Computed values

Compound & Symmetry & System & Method & Remark & Result \\
\hline
Cd7ZnTe8 & F-43m & interstitial H & r²SCAN+rVV10, against HSE06's band edges & - & depth of the deepest CTL from the closest band edge 0.58 eV; defect donor level below the conduction band edge 0.58 eV; acceptor transition level relative to the valence band maximum 1.02 eV; ΔE$_{form}$(H_i, q = +1) at the VBM 1.06 eV \\
DyTlS$_2$ & R$\bar{3}$m & Ca-on-Dy substitution & a hydrogen-like model (on r²SCAN+rVV10's band mass) & a hydrogen-like estimate; 4f levels left out & depth of the deepest CTL from the closest band edge 0.01 eV; acceptor transition level relative to the valence band maximum 0.01 eV \\